{"formula": "B₁₃N₂ (213̄1) surface", "sg": "R3̄m", "case": "top layer half a layer of B, then B, 2 B, N, B, N, 2 B, B, 2 B, 2 B and 2 B and, on the other side, top layer half a layer of B, then 2 B, 2 B, B, 2 B, N, B, N, 2 B, B and 2 B", "xc": "r2SCAN", "mean direction-averaged surface stress (tensile positive) [N/m]": 2.5}